r2SCAN meta-GGA run on InZrRh₂ (space group Fm-3m, No. 225) finished: net moment = 0.10 μB/atom
r2SCAN+D3(BJ) run on HgNa₂Se₂ (space group I4/mmm, No. 139) finished: calculated band gap = 1.45 eV
r2SCAN meta-GGA run on RuV₃Zr₂ (space group P6₃/mmc, No. 194), (11-23) face finished: surface energy = 2.49 J/m2
r2SCAN meta-GGA run on Ru₃SmB₂ (space group P6/mmm, No. 191), Mössbauer hyperfine parameters of 99Ru finished: isomer shift against Ru metal (Ru) = -0.18 mm/s, quadrupole coupling (Ru) = -0.51 mm/s, field gradient Vzz (Ru) = -6.58 ×10²¹ V/m², field gradient's asymmetry (Ru) = 0.89